DFT results

1. CsCl-type cesium iodide (space group Pm-3m, No. 221): SCAN m<sub>h</sub>* (harmonic average over directions) 0.988 m₀
2. delafossite CuLaO<sub>2</sub> (space group R-3m, No. 166): HSE06, of the electrons alone, at long wavelengths birefringence magnitude 0.125, RI 2.001
3. Zn<sub>2</sub>CsAsH<sub>2</sub> (space group P-3m1, No. 164): derived from G0W0 from r2SCAN (with r2SCAN's spin-orbit coupling added) theoretical absolute offset from 1.7 eV of the G₀W₀ energy gap E<sub>g</sub> including spin-orbit interaction 0.07 eV
4. NaPSe<sub>2</sub> (space group Pm, No. 6): r2SCANh total magnetic moment per atom 0.00 μB per atom